First-principles data

[r²SCAN+rVV10] rhodium monoarsenide (No. 62): total magnetization per formula unit = 0.00 μ_B
[revPBE] Ni2Co2FeAl3 (No. 107) (remark: another spin order may be lower): total magnetization per formula unit = 5.19 μ_B
[HSEsol] TiZnCuCsSe4 (No. 7): total magnetization per formula unit = 0.00 μ_B
[HSE06] CoIrFe4Ge2 (No. 115) (remark: another spin order may be lower): total magnetization per formula unit = 12.34 μ_B
[r²SCAN+rVV10] Ag2KSbS4 (No. 23): total magnetization per formula unit = 0.00 μ_B
[r2SCAN] Pd2As (P-62m): total magnetization per formula unit = 0.00 μ_B
[HSE06] AlLaSr2O5 (No. 69): total magnetization per formula unit = 0.00 μ_B
[PBE] hexagonal lanthanum oxide (No. 164): total magnetization per formula unit = 0.00 μ_B
[HSE06] Ni5Sn (Cmmm): total magnetization per formula unit = 3.78 μ_B
[optB88-vdW] Zn3Mn (No. 221) (remark: other calculations of this phase find no net moment): total magnetization per formula unit = 2.44 μ_B
[r2SCAN] In2NiMg2La (No. 63): total magnetization per formula unit = 0.00 μ_B
[r²SCAN+rVV10] Nb3CsSb5 (No. 191): total magnetization per formula unit = 0.00 μ_B
[r2SCAN] Mn2SrAs2 (No. 164) (remark: not the ground state): total magnetization per formula unit = 6.57 μ_B
[r²SCAN+rVV10] Bi2TlMg2Na (No. 99): total magnetization per formula unit = 0.00 μ_B
[r2SCAN] MgZrN2 (R-3m): total magnetization per formula unit = 0.00 μ_B
[r2SCAN] lithium ruthenate (No. 12) (remark: the magnetic order is undecided): total magnetization per formula unit = 2.00 μ_B